DFT results

formula	space group	system	theory	remark	result	measured
AuHf₄N₂S	P6̄m2, hexagonal	-	DFT (r2SCAN)	-	theoretical energy band gap 0.00 eV	-
P₆Sb₄Se₁₈	P2₁/c, monoclinic	F at the Se position (F_Se), site 4e at 0.16 0.65 0.11, in the growth that favours it most	r2SCAN+rVV10 with HSE06 band edges	-	formation energy with the Fermi level at midgap 0.71 eV	-
Sr2PtIn6	P-3m1	-	DFT (r2SCAN)	-	E_form -0.53 eV atom⁻¹	-
rubidium manganese iodide (Rb₂MnI₄)	I4/mmm, tetragonal	-	DFT (LDA)	not the ground state	E_form -1.21 eV atom⁻¹	-
yttrium indium tungsten oxide (YInWO₆)	P4₂nm, tetragonal	hole transport	HSE06 + spin-orbit coupling	-	thermoelectric power (TEP) at 900 K with doping of 1e+18 per cubic centimetre 746 μV K⁻¹; thermoelectric power (TEP) at 900 K with doping of 1e+19 per cubic centimetre 547 μV K⁻¹; thermoelectric power (TEP) at 900 K with doping of 1e+20 per cubic centimetre 351 μV K⁻¹; thermoelectric power (TEP) at 900 K with doping of 1e+21 per cubic centimetre 167 μV K⁻¹	-
Ta-V-Pt compound TaVPt₆	P4/mmm, tetragonal	-	DFT (r2SCAN)	-	E_form -0.62 eV atom⁻¹	-
Ti3Cr3C4	P3m1	-	DFT (PBEsol)	-	net magnetization 0.09 μ_B/atom	-
lutetium bismuth molybdenum oxide (Lu₃BiMo₂O₁₂)	P2/c, monoclinic	-	r2SCAN+U	-	theoretical lowest direct bandgap 2.35 eV	-
ordered CdTe₀.₂₅Se₀.₇₅	Pmm2, orthorhombic	-	r2SCAN + spin-orbit coupling	The undoped crystal's own electrons and holes change the coefficient by 10 μV/K or more up to 10¹⁸ per cm³ at 900 K, and the second set's often at heavier doping and lower temperature too. Those values hang on the gap, and on giving electrons and holes the same relaxation time. r2SCAN usually makes a gap too narrow. HSE06 gives these bands a gap of 1.16 eV	electrical conductivity per relaxation time σ/τ of the undoped material at 600 K 0.0020 ×10¹⁸ per Ω m s; electrical conductivity per relaxation time σ/τ of the undoped material at 900 K 0.044 ×10¹⁸ per Ω m s	-
strontium nickel boride (SrNi₁₂B₆)	R3̄m, rhombohedral	-	DFT (r2SCAN)	-	absorptive part ε2 of the interband dielectric function averaged from 800 to 2500 nm 42	-
copper thallium selenide (CuTlSe₂)	I4̄2d, tetragonal	on the lattice of CuInSe2	DFT (PBEsol)	without LO-TO splitting	highest-frequency Γ mode without LO–TO splitting 226 cm⁻¹	-
Hf4ZnP	I422	-	DFT (r2SCAN)	-	DOS(EF) (with SOC) 0.78 per eV per atom; atomization energy per atom with SOC 5.49 eV atom⁻¹	-
Mg8IrAu2	C2/m	-	DFT (r2SCAN)	-	Ir 5d projected DOS at the Fermi level (states/eV per Ir atom) 0.45; Au 5d projected DOS at the Fermi level (states/eV per Au atom) 0.035	-
C₃₄H₂₂N₆O₁₄Zn₄	P1̄, triclinic	-	r2SCAN+rVV10	-	conduction-band effective mass 9.40 m_e	-
KMgPuCl6	P-31c	-	r2SCAN+rVV10 shifted to the HSE06 gap	-	lowest photon energy with direct absorption coefficient α_dir ≥ 1 μm⁻¹ 5.94 eV; theoretical absorption threshold measured from the band-gap energy 2.31 eV; lowest photon energy with direct absorption coefficient α_dir ≥ 10 μm⁻¹ 6.26 eV; direct-transition absorption coefficient α(589 nm) 0.00 per μm; ideal solar cell efficiency for a 0.5 μm thick absorber with direct absorption only 0.1 %	-
RaSi4O9	P-6c2	-	r2SCAN shifted to the HSE06 gap	-	RI at 589 nm (polarization ⊥ c) 1.66; real part of the refractive index for E ∥ c at 589 nm 1.65	-
Mn-Fe compound Mn₃Fe₄	I4/mmm, tetragonal	-	DFT (r2SCAN)	the magnetic order is undecided	net magnetization 0.54 μ_B/atom	-
ordered CdTe₀.₅S₀.₅	P4̄m2, tetragonal	-	hybrid DFT (HSE06)	-	theoretical lowest direct bandgap 1.38 eV	-
cuprous chromite (CuCrO₂)	R3̄m, rhombohedral	-	r2SCAN+rVV10	-	lattice parameter along the a axis 2.943 angstrom; c-axis length 17.121 angstrom	a = 2.98, c = 17.1 Å (F5_1)
barium bismuth selenide (BaBi₂Se₄)	Cmcm, orthorhombic	-	r2SCAN shifted to the HSE06 gap + spin-orbit coupling	-	refractive index along the a axis at 589 nm 4.65; refractive index nb at 589 nm 4.23; real part of the refractive index for E ∥ c at 589 nm 4.25	-
Cd2ZnTe2Se	Cmc21	-	r2SCAN+rVV10	-	theoretical density 5.74 g/cm³; energy relative to competing phases 30 meV/atom; atomization energy per atom 2.60 eV atom⁻¹	-
copper gold telluride (CuAuTe)	C2/m, monoclinic	-	r2SCAN+rVV10	-	DOS at the Fermi level 0.18 per eV per atom	-
CrFe₃Ni₂O₂₄P₆	R3, rhombohedral	-	hybrid DFT (HSE06)	-	theoretical energy band gap 1.01 eV	-
calcium manganese palladium arsenide (Ca₂MnPd₄As₃)	P4̄m2, tetragonal	-	DFT (r2SCAN)	-	net magnetization 0.00 μ_B/atom	-